Computed values

formula  symmetry  functional  lowest zone-center optical phonon frequency (negative if imaginary) [1/cm]
orthorhombic Rb₂NbCl₃F  No. 71  DFT-HSE06  18.06
YW2B6  P6/mmm  DFT-PBEsol  118.1